Simulation summary

trigonal Cd3Be3SSe5 (P3m1, trigonal) by PET-OMAD-S (machine-learned potential) => unit-cell volume 260.3 Å³, number of formula units Z 1, volume per atom 21.69 Å³
monoclinic BiNbSe4 (P2/c, monoclinic) by r2SCAN+rVV10 => unit-cell volume (12 atoms) 325.4 Å³
orthorhombic Tl2TaWO6 (Imma, orthorhombic) by r2SCAN+U => unit-cell volume 597.6 Å³, number of atoms in the cell 40, volume per atom 14.94 Å³
hexagonal Ti2S (P63/mmc, hexagonal) by DFT-HSE06 => unit-cell volume 94.25 Å³, number of atoms in the cell 6, volume per atom 15.71 Å³
trigonal Ag13Ta12N11 (P-3m1, trigonal) by DFT-r2SCAN => unit-cell volume 964.8 Å³, number of atoms in the cell 72, volume per atom 13.40 Å³
orthorhombic ordered V3Mo1.5W0.5 (Amm2, orthorhombic) by DFT-r2SCAN => unit-cell volume 282.3 Å³, number of atoms in the cell 20
A15 Ta3Au by DFT-PBEsol => unit-cell volume 139.4 Å³, number of atoms in the cell 8
rhombohedral Li2TaNbO6 (R3, rhombohedral) by DFT-PBE => unit-cell volume (hexagonal axes) 325.5 Å³, number of atoms in the cell 30
SnGeO4 (P21/c) by r2SCAN+rVV10 => unit-cell volume 126.7 Å³, number of formula units Z 2
orthorhombic NiIn2 (Fddd, orthorhombic) by DFT-r2SCAN => unit-cell volume 877.0 Å³, number of formula units Z 16
Cu4Cd2SiGeS8 (Pm) by SevenNet-l3i5 (machine-learned potential) => unit-cell volume 319.0 Å³, number of formula units Z 1
MgZn2WN4 (I-42m) by PET-OMat-S (machine-learned potential) => unit-cell volume 204.3 Å³, number of atoms in the cell 16, volume per atom 12.77 Å³
cubic Rb4Cl3F (Pm-3m, cubic) by PBEsol+D3 => unit-cell volume (8 atoms) 258.7 Å³
triclinic BaZnSi3O8 (P-1, triclinic) by DFT-r2SCAN => unit-cell volume 378.6 Å³, number of formula units Z 2, volume per atom 14.56 Å³
cubic ordered ScTe0.5Se0.5 (Fd-3m, cubic) by DFT-r2SCAN => unit-cell volume 1463 Å³, number of atoms in the cell 64
cubic CaYCuAl (F-43m, cubic) by HSEsol => unit-cell volume 365.5 Å³, number of formula units Z 4, volume per atom 22.84 Å³
HgF2 (Fm-3m) by DFT-r2SCAN => unit-cell volume (12 atoms) 172.1 Å³
inverse trirutile Cr2WO6 by r2SCAN+rVV10 => unit-cell volume (Z = 2) 184.7 Å³
SrSnS3 (P63/mmc) by DFT-PBEsol => unit-cell volume (10 atoms) 242.6 Å³, volume per atom 24.26 Å³
trigonal KBa2BiI2 (P-3m1, trigonal) by r2SCAN+rVV10 => unit-cell volume (Z = 1) 271.2 Å³, volume per atom 45.20 Å³
cubic CsCdCl3 (Pm-3m) by B3PW91 => unit-cell volume (5 atoms) 149.3 Å³
rhombohedral Sn3Sb4 (R-3m, rhombohedral) by r2SCAN+rVV10 => unit-cell volume (hexagonal axes, Z = 3) 611.1 Å³, volume per atom 29.10 Å³
rhombohedral CdGaSbS (R3m, rhombohedral) by r2SCANh => unit-cell volume (hexagonal axes) 324.0 Å³, number of formula units Z 3
monoclinic Si (C2/m, monoclinic) by spline MEAM (force field) => unit-cell volume (16 atoms) 325.5 Å³